Calculated properties

alpha-Fe6Ga5
functional: r2SCAN
remark: without LO-TO splitting
highest zone-center phonon frequency: 298 cm-1